Computed values

orthorhombic intermetallic VMnIrRh (Pmmm); PBEsol+DMFT; electronic specific heat coefficient C_el/T 33.384 mJ/(mol K²)
trigonal intermetallic Hf2Pd4In3 (P-3m1); r2SCAN; energy above the convex hull 93 meV/atom; E_coh per atom 4.62 eV atom⁻¹; N(E_F) 0.49 per eV per atom; bare electronic specific heat coefficient γ 10.44 mJ/(mol K²); density ρ 11.46 g/cm^3; spin-orbit-corrected formation energy per atom -0.579 eV atom⁻¹
amorphous GeSiTeSe (atomic ratio Ge:Si:Te:Se = 50:14:15:21); r²SCAN+rVV10 (remark: a learned potential made the glass); S_vib(300 K) 4.44 k_B per atom; zero-point energy (ZPE) 31.5 meV/atom
KCdSb (P4/nmm); PET-OMAD-S (machine-learned potential); S at 298.15 K 141.51 J/(mol K)
rhombohedral erbium copper oxide ErCuO3 (R-3c); PBEsol+DMFT (remark: not the ground state); electronic specific heat coefficient C_el/T 4.220 mJ/(mol K²)
hexagonal hafnium ruthenium silicide HfRuSi (P-6m2); PBEsol+DMFT; electronic specific heat coefficient C_el/T 4.827 mJ/(mol K²)
monoclinic silver copper fluoride Ag5Cu2F12 (C2/m); r2SCAN; energy above the convex hull 29 meV/atom; E_coh per atom 3.17 eV atom⁻¹; N(E_F) 0.35 per eV per atom; bare electronic specific heat coefficient γ 15.8 mJ/(mol K²); density ρ 5.74 g/cm^3
CsPd2Bi2 (C2/m); r²SCAN+rVV10; energy above the convex hull 18 meV/atom; E_coh per atom 3.33 eV atom⁻¹; N(E_F) 0.33 per eV per atom; bare electronic specific heat coefficient γ 3.85 mJ/(mol K²); density ρ 8.29 g/cm^3; spin-orbit-corrected formation energy per atom -0.348 eV atom⁻¹
CsCl-type IrGa (Pm-3m); PBEsol (remark: doubtful: the result may have an error that comes from the set-up or the analysis); isobaric heat capacity C_p at T = 300 K 48.58 J/(mol K); S at 298.15 K 70.50 J/(mol K)
rhombohedral intermetallic La6CoIr2Pd (R3); r2SCAN; energy above the convex hull 89 meV/atom; E_coh per atom 5.17 eV atom⁻¹; N(E_F) 0.68 per eV per atom; bare electronic specific heat coefficient γ 16.0 mJ/(mol K²); density ρ 7.76 g/cm^3; spin-orbit-corrected formation energy per atom -0.490 eV atom⁻¹
HfNiZn11 (C2/m); r2SCAN; energy above the convex hull 13 meV/atom; E_coh per atom 2.25 eV atom⁻¹; N(E_F) 0.27 per eV per atom; bare electronic specific heat coefficient γ 8.2 mJ/(mol K²); density ρ 8.67 g/cm^3; spin-orbit-corrected formation energy per atom -0.161 eV atom⁻¹
tetragonal intermetallic FeRh2Ir5 (I4/mmm); r2SCAN; energy above the convex hull 22 meV/atom; E_coh per atom 6.45 eV atom⁻¹; N(E_F) 0.87 per eV per atom; bare electronic specific heat coefficient γ 16.48 mJ/(mol K²); density ρ 18.31 g/cm^3; spin-orbit-corrected formation energy per atom -0.064 eV atom⁻¹
hexagonal intermetallic ScZrTi (P-6m2); r2SCAN; energy above the convex hull 83 meV/atom; E_coh per atom 4.73 eV atom⁻¹; N(E_F) 0.96 per eV per atom; bare electronic specific heat coefficient γ 6.78 mJ/(mol K²); density ρ 4.76 g/cm^3
trigonal zirconium boride ZrB3 (P-3m1); PET-MAD, harmonic, at constant volume, on a structure that the potential relaxed and DFT didn't; harmonic vibrational heat capacity at T = 298 K using a machine-learning force field (MLFF) 61.6 J/(mol K)
orthorhombic strontium platinum germanide Sr4Pt3Ge (Pmm2); r2SCAN; energy above the convex hull 42 meV/atom; E_coh per atom 4.35 eV atom⁻¹; N(E_F) 0.42 per eV per atom; bare electronic specific heat coefficient γ 7.92 mJ/(mol K²); density ρ 7.55 g/cm^3; spin-orbit-corrected formation energy per atom -0.800 eV atom⁻¹
tetragonal intermetallic MgHfIrPt (I-4m2); r2SCAN; energy above the convex hull 23 meV/atom; E_coh per atom 6.18 eV atom⁻¹; N(E_F) 0.23 per eV per atom; bare electronic specific heat coefficient γ 2.16 mJ/(mol K²); density ρ 14.97 g/cm^3; spin-orbit-corrected formation energy per atom -0.949 eV atom⁻¹
UCdBi2 (P4/mmm); r²SCAN+rVV10; E_coh per atom 3.30 eV atom⁻¹; N(E_F) 0.79 per eV per atom; bare electronic specific heat coefficient γ 7.44 mJ/(mol K²); density ρ 11.76 g/cm^3; spin-orbit-corrected formation energy per atom -0.180 eV atom⁻¹
Tb5GeTe4 (C2/m), element: Te; r²SCAN+rVV10, harmonic, at constant volume; C_v (r2SCAN, harmonic, T = 298 K) 243 J/(mol K)
V2CoRh (P4/mmm); r2SCAN; energy above the convex hull 79 meV/atom; E_coh per atom 5.10 eV atom⁻¹; N(E_F) 1.02 per eV per atom; bare electronic specific heat coefficient γ 9.64 mJ/(mol K²); density ρ 8.66 g/cm^3
PtB (P-3m1); r2SCAN; lowest optical phonon frequency at Γ (imaginary shown as negative) 70.06 cm^-1; average linear thermal expansion coefficient at 300 K 7.024 ppm/K; linear thermal expansion coefficient perpendicular to the c axis at 300 K 8.219 ppm/K; c-axis coefficient of thermal expansion (CTE) at 300 K 4.633 ppm/K; Grüneisen parameter at 300 K 1.629; isobaric heat capacity C_p at T = 300 K 38.50 J/(mol K)
orthorhombic intermetallic Pd6AuZn5 (Immm); r2SCAN; energy above the convex hull 0.0 meV/atom; E_coh per atom 3.49 eV atom⁻¹; N(E_F) 0.21 per eV per atom; bare electronic specific heat coefficient γ 5.8 mJ/(mol K²); density ρ 11.22 g/cm^3; spin-orbit-corrected formation energy per atom -0.535 eV atom⁻¹
amorphous Ca7La3; r2SCAN (remark: a learned potential made the glass; some cells are partly ordered); S_vib(300 K) 5.74 k_B per atom; zero-point energy (ZPE) 18.0 meV/atom
tetragonal intermetallic HfPd2Cu (P4/mmm); r2SCAN; lowest optical phonon frequency at Γ (imaginary shown as negative) 103.4 cm^-1; average linear thermal expansion coefficient at 300 K 12.09 ppm/K; Grüneisen parameter at 300 K 2.395; isobaric heat capacity C_p at T = 300 K 101.32 J/(mol K); S at 298.15 K 158.80 J/(mol K)
Zr4PdN2 (Cmcm); r2SCAN; energy above the convex hull 26 meV/atom; E_coh per atom 6.56 eV atom⁻¹; N(E_F) 0.56 per eV per atom; bare electronic specific heat coefficient γ 9.24 mJ/(mol K²); density ρ 7.54 g/cm^3
orthorhombic intermetallic ZrCu2Zn10 (Fmmm); r2SCAN; energy above the convex hull 3 meV/atom; E_coh per atom 2.35 eV atom⁻¹; N(E_F) 0.24 per eV per atom; bare electronic specific heat coefficient γ 7.4 mJ/(mol K²); density ρ 7.89 g/cm^3
LaAgSnSe3 (P21/m); r²SCAN+rVV10; vibrational entropy S_vib at T = 50 K 47.4 J/(mol K); vibrational entropy S_vib at T = 100 K 117.6 J/(mol K); vibrational entropy S_vib at T = 200 K 210.6 J/(mol K); vibrational entropy S_vib at T = 298 K 268.2 J/(mol K); vibrational entropy S_vib at T = 600 K 371.4 J/(mol K); vibrational entropy S_vib at T = 1000 K 447.6 J/(mol K)
orthorhombic intermetallic MnCo5Ga6 (Immm); r2SCAN; energy above the convex hull 42 meV/atom; E_coh per atom 3.83 eV atom⁻¹; N(E_F) 0.31 per eV per atom; bare electronic specific heat coefficient γ 8.9 mJ/(mol K²); density ρ 8.82 g/cm^3
cubic bismuth titanium oxide Bi12TiO20 (I23); r²SCAN, quasi-harmonic to first order, at constant pressure, with the electrons' part, if any; r2SCAN isobaric heat capacity at 300 K 710 J/(mol K)
monoclinic calcium gallium technetium oxide Ca2GaTcO6 (P2_1/c); r2SCAN; energy above the convex hull 18 meV/atom; E_coh per atom 5.49 eV atom⁻¹; N(E_F) 0.20 per eV per atom; bare electronic specific heat coefficient γ 4.8 mJ/(mol K²); density ρ 5.11 g/cm^3
MoO2F2 (R3c); a learned potential, harmonic, on a structure that the potential relaxed and DFT didn't; ω_upper/ω_lower of the lowest phonon gap (MLIP, 1 if none) 1.03; ZPE (MLIP) 70.5 meV/atom; vibrational entropy at 298 K by a learned potential 112.0 J/(mol K)
rhombohedral intermetallic Ba2PtCu (R3m); r²SCAN+rVV10; energy above the convex hull 51 meV/atom; E_coh per atom 4.13 eV atom⁻¹; N(E_F) 0.98 per eV per atom; bare electronic specific heat coefficient γ 9.28 mJ/(mol K²); density ρ 6.17 g/cm^3; spin-orbit-corrected formation energy per atom -0.428 eV atom⁻¹
tetragonal KNiPS4 (P4_2/mnm); r²SCAN+rVV10; vibrational entropy S_vib at T = 50 K 29.4 J/(mol K); vibrational entropy S_vib at T = 100 K 74.9 J/(mol K); vibrational entropy S_vib at T = 200 K 150.5 J/(mol K); vibrational entropy S_vib at T = 298 K 207.2 J/(mol K); vibrational entropy S_vib at T = 600 K 319.2 J/(mol K); vibrational entropy S_vib at T = 1000 K 406.0 J/(mol K)